{"compound": "AlTiMg2B8", "space_group": "No. 191", "method": "r²SCAN", "unit cell volume [Å³]": 108.0, "number of atoms in the cell": 12}
{"compound": "aluminium monotelluride (AlTe)", "space_group": "No. 164", "method": "r2SCAN+D3(BJ)", "volume of the conventional unit cell [Å³]": 125.6, "number of formula units Z": 2}
{"compound": "InAgGeS4", "space_group": "No. 33", "method": "r²SCAN", "unit cell volume (28 atoms) [Å³]": 676.2}
{"compound": "InCuMg2", "space_group": "No. 123", "method": "r²SCAN", "unit-cell volume (Z = 1) [Å³]": 75.24, "volume per atom [Å³]": 18.81}
{"compound": "platinum(IV) selenide (PtSe2)", "space_group": "No. 166", "method": "DFT-LDA", "cell volume V (hexagonal axes) [Å³]": 192.3, "number of formula units Z": 3}
{"compound": "Ga2S2Te", "space_group": "No. 71", "method": "r²SCAN", "unit-cell volume [Å³]": 229.8, "number of formula units Z": 2}
{"compound": "Li2PbGeS4", "space_group": "I-42m", "method": "r²SCAN", "unit cell volume [Å³]": 334.2, "number of atoms in the cell": 16, "volume per atom [Å³]": 20.89}
{"compound": "CdMgSeTe", "space_group": "I212121", "method": "PET-MAD-S 1.6+D3(BJ) (machine-learned potential)", "unit cell volume [Å³]": 484.2, "number of atoms in the cell": 16}
{"compound": "Mg3Zn2O5", "space_group": "R-3m", "method": "r²SCAN", "unit cell volume (hexagonal axes) [Å³]": 284.1, "number of formula units Z": 3, "volume per atom [Å³]": 9.470}
{"compound": "Nb3TiGe2Sn2", "space_group": "No. 156", "method": "PET-OMAD-S (machine-learned potential)", "cell volume [Å³]": 153.4, "number of formula units Z": 1}
{"compound": "NaCl-type lanthanum monosulphide", "method": "PET-OMAD-S (machine-learned potential)", "unit cell volume [Å³]": 197.6, "number of formula units Z": 4}
{"compound": "RuFe5", "space_group": "No. 12", "method": "MACE-MPA-0 (machine-learned potential)", "unit cell volume [Å³]": 147.4, "number of atoms in the cell": 12, "volume per atom [Å³]": 12.28}
{"compound": "YDS (Y2Si2O7)", "space_group": "No. 227", "method": "GGA-PBEsol", "volume of the conventional unit cell [Å³]": 885.2, "number of atoms in the cell": 88}
{"compound": "Be2Hg3Zn3S8", "space_group": "P3m1", "method": "PET-OMAD-S (machine-learned potential)", "unit cell volume [Å³]": 319.7, "number of formula units Z": 1}
{"compound": "scandium oxysulphide (Sc2O2S)", "space_group": "No. 194", "method": "r²SCAN", "unit cell volume [Å³]": 135.2, "number of atoms in the cell": 10}
{"compound": "HfMgF6", "space_group": "No. 148", "method": "r²SCAN", "cell volume V (hexagonal axes) [Å³]": 362.6, "number of atoms in the cell": 24}
{"compound": "Sm3NiSi2", "space_group": "Pnma", "method": "GGA-PBE", "volume of the conventional unit cell [Å³]": 556.6, "number of atoms in the cell": 24}
{"compound": "Au7CdAg2", "space_group": "C2/m", "method": "PET-MAD-S 1.6 (machine-learned potential)", "volume of the conventional unit cell (Z = 2) [Å³]": 358.1}
{"compound": "AlTi2C MAX phase", "space_group": "No. 194", "method": "GGA-PBEsol", "volume of the conventional unit cell [Å³]": 108.9, "number of formula units Z": 2, "volume per atom [Å³]": 13.62}
{"compound": "Zn5CdSe2Te4", "space_group": "No. 156", "method": "Stillinger-Weber (force field)", "cell volume V [Å³]": 327.3, "number of formula units Z": 1}
{"compound": "WMoTi6Si8", "space_group": "No. 65", "method": "MACE-MPA-0 (machine-learned potential)", "conventional cell volume [Å³]": 465.0, "number of atoms in the cell": 32, "volume per atom [Å³]": 14.53}
{"compound": "SnPt10Ge", "space_group": "No. 2", "method": "MACE-MPA-0 (machine-learned potential)", "unit cell volume [Å³]": 192.2, "number of atoms in the cell": 12}
{"compound": "Cu3Au3Sb2", "space_group": "No. 25", "method": "PET-OMat-S (machine-learned potential)", "conventional cell volume (8 atoms) [Å³]": 144.8, "volume per atom [Å³]": 18.10}
{"compound": "In2SeS", "space_group": "P-6m2", "method": "DFT-LDA", "conventional cell volume [Å³]": 216.5, "number of atoms in the cell": 8}